DFT results

Compound, Space group, System, Method, Remark, Result
3R-CuInO2, -, mobile electrons, PBEsol on HSE06 bands, -, drift mobility μ_d at T = 300 K 190 cm²/Vs; weighted mobility (T = 300 K) 60 cm²/Vs; carrier diffusion coefficient at 300 K 4.9 cm²/s; momentum scattering time (300 K) 51 fs; percent of resistivity from LA and TA phonons (rounded to the nearest 5%) 0.00; m*_cond(300 K) 0.47 m_e
K2Bi2Al2O7 (potassium bismuth aluminum oxide), "P-3m1, No. 164", -, HSE06 hybrid DFT, -, computed band gap 4.50 eV
Mn2ZrWO8 (manganese zirconium tungsten oxide), "Cmmm, No. 65", -, r2SCAN+U, -, mean Bader atomic volume of manganese 8.2 Å^3; mean Bader atomic volume of zirconium 10.0 Å^3; mean Bader atomic volume of tungsten 8.5 Å^3; mean Bader atomic volume of oxygen 13.0 Å^3
a-YNbOx (Y:Nb = 62:38), -, -, r2SCAN+rVV10, a learned potential made the glass, mass density (ρ) 5.144 g/cc; elastic modulus (E) 105.991 GPa; cation coordination number (mean) 6.373; mean bond length ⟨d⟩ 2.197 Å; energy of formation -3.486 eV atom⁻¹